Calculations on K1 N7 P4 in Pmn2<sub>1</sub> with DFT-HSE06 yield a calculated electronic band gap of 5.65 eV.
Calculations on a-AlLaO<sub>3</sub> deposited on 4H-SiC with DFT-r2SCAN (remark: a learned potential made the glass) yield a dielectric film density of 4.780 g/cm³ and an electronic dielectric constant of the gate insulator of 3.421.
Calculations on Ga2 Se5 in I4/m with DFT-HSE06 yield a calculated minimum direct band gap of 2.35 eV.
With r2SCAN+rVV10, we obtain for Pd1 Ru1 Y2 Zn1 in Imm2 (in the Y<sub>2</sub>RuNiZn lattice) a calculated electronic band gap of 0.00 eV.